Calculated properties

Within r2SCAN, TiVCN (P4/mmm) is found to have a unit cell volume (4 atoms) of 37.06 Å³.
Cu3GaS4 (I-42m) was studied in r2SCAN, where its unit cell volume equals 287.0 Å³ and its number of atoms in the cell equals 16.
C1 Ru1 W2 (No. 187) was studied in r2SCAN, where its cell volume V (Z = 2) equals 101.2 Å³.
BaSnTe2 (R-3m) was studied in PET-OMat-S (machine-learned potential), where its volume of the conventional unit cell (hexagonal axes) equals 466.6 Å³ and its number of formula units Z equals 3.
Within HSE06, La3Cu2Cd4 (C2/m) is found to have a unit cell volume of 455.6 Å³ and a number of formula units Z of 2.
Within PBE, Cs2 Ge1 Mg1 S4 (No. 5) is found to have a volume of the unit cell (Z = 2) of 542.9 Å³.
Within PBEsol, Ga1 N3 Si1 Zn1 (No. 9) is found to have a volume of the unit cell (24 atoms) of 255.6 Å³ and a volume per atom of 10.65 Å³.
Hg2 S5 Se3 Zn6 (No. 156) was studied in PBEsol, where its cell volume V equals 348.6 Å³ and its number of formula units Z equals 1.
Within PBEsol, AgAlSeS (I212121) is found to have a unit cell volume (Z = 4) of 356.3 Å³.
Al2 Ga1 N3 (No. 129) was studied in PBEsol, where its unit cell volume (12 atoms) equals 104.1 Å³.
Within PBEsol, rock-salt CrC is found to have a cell volume of 65.68 Å³, a number of atoms in the cell of 8 and a volume per atom of 8.209 Å³.
Sc4Cr5Re2O28 (P1) was studied in r2SCAN+rVV10, where its volume of the conventional unit cell (39 atoms) equals 618.9 Å³.
Ta2Hf2GeSi (P4mm) was studied in optB88-vdW, where its unit cell volume equals 107.9 Å³ and its number of atoms in the cell equals 6.
Al1 As1 P1 Tl1 (No. 156) was studied in PET-OMat-S+D3(BJ) (machine-learned potential), where its conventional cell volume (4 atoms) equals 99.33 Å³ and its volume per atom equals 24.83 Å³.
Os1 Zr1 (No. 221) was studied in PET-OMAD-S (machine-learned potential), where its conventional cell volume equals 34.26 Å³ and its number of formula units Z equals 1.
Within CHGNet 0.3.0 (machine-learned potential), La1 O3 Y1 (No. 156) is found to have a cell volume (5 atoms) of 76.38 Å³.
Ba1 Bi2 (No. 141) was studied in HSE06, where its volume of the unit cell equals 435.4 Å³, its number of atoms in the cell equals 12 and its volume per atom equals 36.28 Å³.
Th2InH4 (I4/mcm) was studied in PBEsol, where its unit-cell volume equals 383.4 Å³ and its number of atoms in the cell equals 28.
Within PBE, Cd4 Pt3 (No. 12) is found to have a cell volume V (14 atoms) of 294.8 Å³.
Within PBEsol, Hf2TaNbC4 (Cmmm) is found to have a conventional cell volume of 184.6 Å³ and a number of formula units Z of 2.
Ca1 Cl5 Cs2 Rb1 (No. 123) was studied in r2SCAN+rVV10, where its unit-cell volume equals 325.2 Å³ and its number of formula units Z equals 1.
Al6 Mn1 (No. 63) was studied in r2SCAN, where its cell volume V equals 425.0 Å³, its number of formula units Z equals 4 and its volume per atom equals 15.18 Å³.
Within r2SCAN, Ge2 Mo11 Re2 (No. 139) is found to have a volume of the unit cell (Z = 2) of 461.1 Å³ and a volume per atom of 15.37 Å³.
Lu1 Nb1 O4 (No. 63) was studied in SevenNet-0 (machine-learned potential), where its unit cell volume (Z = 4) equals 385.8 Å³ and its volume per atom equals 16.08 Å³.